DFT results

Ga2 O6 Sr3 [#139], neutral Sr vacancy, 4e site (0, 0, 0.18), under Sr-rich conditions by r2SCAN -> formation energy 7.90 eV
Ce1 Co2 P2 [#139], neutral Ce vacancy, supercell size: 25 atoms, reference: pure elements by PBEsol -> formation energy 4.26 eV
F2 La2 O1 Se1 [#166], neutral O vacancy, under oxygen-rich conditions by r2SCAN -> formation energy 6.62 eV
half-Heusler YbPtSb, neutral antisite Yb on the Pt sublattice, supercell size: 24 atoms, reference: pure elements by PBEsol -> formation energy 2.59 eV
B2 Ca1 S4 [#9], neutral Ca vacancy, supercell size: 42 atoms, reference: pure elements by r2SCAN -> formation energy 6.73 eV
Pt2 S2 Se4 Sn1 [#156], neutral S vacancy (next to 3 Sn), supercell size: 36 atoms, reference: pure elements by r²SCAN+D3(BJ)-ATM (remark: doubtful: it includes the strain energy of another functional's geometry) -> formation energy 1.95 eV
Ga1 Sb3 Zr2 [#115], neutral antisite Ga on the Zr sublattice, supercell size: 24 atoms, reference: pure elements by optB88-vdW (remark: doubtful: it includes the strain energy of another functional's geometry) -> formation energy 3.19 eV
Co1 Ni2 Sb1 [#123], neutral Sb vacancy, supercell size: 32 atoms, reference: pure elements by r²SCAN+rVV10 -> formation energy 1.51 eV
Ge3 Si5 Ti7 W1 [#6], neutral Ti vacancy (site 3 of 7), supercell size: 32 atoms, reference: pure elements by r²SCAN-L (remark: doubtful: it includes the strain energy of another functional's geometry) -> formation energy 1.63 eV
SrNiIn4 [Cmcm], neutral Ni vacancy, Ni-rich by r2SCAN -> formation energy 0.68 eV
CsRu2As2 [I4/mmm], neutral O interstitial, 25-atom cell, from the pure elements by SevenNet-l3i5 (machine-learned potential) -> formation energy -1.80 eV
Mg2 Sn1 Ti1 [#123], neutral antisite Ti on the Mg sublattice, supercell size: 32 atoms, reference: pure elements by r2SCAN -> formation energy -0.06 eV